First-principles data

When Er-211 (BaEr₂CuO₅) is calculated with B3LYP, the unit cell volume is 497.2 Å³ and the number of atoms in the cell is 36.
We ran PBEsol on SmCoGe (P4/nmm) and found that its unit cell volume is 110.6 Å³ and its number of atoms in the cell is 6.
We ran r²SCAN on BaSmAlO₄ (P2₁2₁2₁) and found that its volume of the unit cell is 394.0 Å³ and its number of atoms in the cell is 28.
When Ba₂Hg₃Ni₇O₁₄ (C2/m) is calculated with PBE+U, the unit cell volume (52 atoms) is 684.8 Å³ and the volume per atom is 13.17 Å³.
We ran MACE-MPA-0 (machine-learned potential) on SrZn₂PAs (P3m1) and found that its unit cell volume is 110.0 Å³, its number of atoms in the cell is 5 and its volume per atom is 21.99 Å³.
When AuCu (R-3m) is calculated with r2SCAN+D3(BJ)-ATM, the unit cell volume (hexagonal axes, 6 atoms) is 88.31 Å³.
When 4H-ZnSe is calculated with PET-OMAD-S (machine-learned potential), the volume of the conventional unit cell is 179.0 Å³ and the number of formula units Z is 4.
When AgAsO₃ (C2/m) is calculated with PBEsol, the volume of the conventional unit cell is 243.0 Å³, the number of formula units Z is 4 and the volume per atom is 12.15 Å³.
We ran HSE06 on Ca5N2SeS (Cm) and found that its cell volume V (18 atoms) is 385.0 Å³.
We ran LDA on D022 VAl₃ (I4/mmm) and found that its unit-cell volume (Z = 2) is 112.6 Å³.
When ScMgIn (P63/mmc) is calculated with r²SCAN, the cell volume is 132.4 Å³, the number of formula units Z is 2 and the volume per atom is 22.06 Å³.
When Cd₄Hg₂SeSTe₄ (C222) is calculated with HSE06, the cell volume is 779.6 Å³ and the number of atoms in the cell is 24.
When In4Te3 (R-3m) is calculated with LDA, the volume of the conventional unit cell (hexagonal axes) is 606.7 Å³ and the number of formula units Z is 3.
When Ra₂AsI (R-3m) is calculated with PBEsol, the unit cell volume (hexagonal axes) is 527.1 Å³, the number of atoms in the cell is 12 and the volume per atom is 43.92 Å³.
We ran r²SCAN on InMoO (P-3) and found that its unit-cell volume (72 atoms) is 1230 Å³.
We ran r²SCAN on NaCl-type SnAs and found that its cell volume V is 189.9 Å³, its number of atoms in the cell is 8 and its volume per atom is 23.74 Å³.
When Co₅Al₂Cu (P3m1) is calculated with PBEsol, the conventional cell volume is 91.04 Å³ and the number of formula units Z is 1.
We ran r²SCAN on Ti₄C₃P (R-3m) and found that its cell volume V (hexagonal axes) is 272.9 Å³ and its number of formula units Z is 3.
When Ba(OH)F·H₂O (Pmm2) is calculated with r2SCAN+rVV10, the unit cell volume is 69.23 Å³ and the number of atoms in the cell is 7.
When TaCo₃B₂ (Imma) is calculated with r²SCAN, the unit cell volume (24 atoms) is 231.1 Å³ and the volume per atom is 9.630 Å³.
When Mg₁₀Al₃Tl (Cm) is calculated with PET-MAD-S 1.6 (machine-learned potential), the volume of the conventional unit cell (28 atoms) is 603.6 Å³.
We ran r2SCAN+D3(BJ)-ATM on LaLuGa₂O₆ (R32) and found that its unit cell volume (hexagonal axes, 30 atoms) is 336.7 Å³ and its volume per atom is 11.22 Å³.
We ran r²SCAN on TiW (P4/nmm) and found that its unit cell volume is 65.68 Å³ and its number of formula units Z is 2.
When RbNiCl3 (P63/mmc) is calculated with r2SCAN+rVV10, the conventional cell volume is 239.5 Å³, the number of atoms in the cell is 10 and the volume per atom is 23.95 Å³.